Calculated properties

[r2SCAN+rVV10] orthorhombic FeGdO3: spin moment of Gd = 6.85 μB, spin moment of Fe = 3.79 μB